Calculated properties

Task: estimate the OFR2 result for orthorhombic PtSi.
Answer: unit cell volume 119.8 Å³ and number of formula units Z 4

Q: What does r²SCAN+rVV10 give for Sn2MoS6 in P-31m, trigonal?
A: The unit cell volume is 196.8 Å³, the number of atoms in the cell is 9 and the volume per atom is 21.86 Å³.

Q: What does DFT (PBEsol) give for MgGeN2 in P3m1, trigonal?
A: The volume of the conventional unit cell (Z = 1) is 48.12 Å³ and the volume per atom is 12.03 Å³.

Task: estimate the LAK result for Ba2HfTiO6 in Fm-3m.
Answer: unit cell volume 557.1 Å³ and number of formula units Z 4

Q: What does rev-vdW-DF2 give for W3MoSSe7 in P3m1, trigonal?
A: The conventional cell volume is 242.8 Å³ and the number of atoms in the cell is 12.

Q: What does DFT-LDA give for LaPtSbO6 in P312?
A: The conventional cell volume is 121.3 Å³ and the number of formula units Z is 1.

Task: estimate the r2SCAN meta-GGA result for MgBeHg2Te4 in P3m1.
Answer: volume of the unit cell 255.1 Å³ and number of atoms in the cell 8

Q: What does EAM (force field) give for Al5Ti2 in C2/m, monoclinic (remark: doubtful: it relaxed to a cell whose proportions differ from the given one's by over 8%)?
A: The cell volume is 240.3 Å³ and the number of atoms in the cell is 14.

Q: What does PET-OMAD-S (machine-learned potential) give for SrP in C2/m, monoclinic?
A: The volume of the conventional unit cell is 475.0 Å³ and the number of atoms in the cell is 16.

Task: estimate the DFT (PBEsol) result for V4Hg3ZnO14 in C2, monoclinic.
Answer: volume of the conventional unit cell 613.9 Å³ and number of formula units Z 2

Q: What does r²SCAN+rVV10 give for AcSBr in P6_3mc, hexagonal?
A: The conventional cell volume is 389.3 Å³ and the number of formula units Z is 4.

Q: What does DFT (PBE) give for Li4SiGeO6 in Cm, monoclinic?
A: The unit-cell volume is 254.0 Å³ and the number of atoms in the cell is 24.

Task: estimate the r2SCAN meta-GGA result for CuFr5O2Se in P4/mmm, tetragonal.
Answer: cell volume (Z = 1) 348.5 Å³

Q: What does HSE06+D3 give for As2S2Se in R-3m, rhombohedral?
A: The unit cell volume (hexagonal axes, 15 atoms) is 317.0 Å³ and the volume per atom is 21.14 Å³.

Task: estimate the PET-OMat-S (machine-learned potential) result for TaNbAs2 in Pmm2.
Answer: unit cell volume 141.8 Å³ and number of atoms in the cell 8

Q: What does r2SCAN meta-GGA give for ScLiSi in F-43m, cubic?
A: The conventional cell volume (12 atoms) is 246.6 Å³.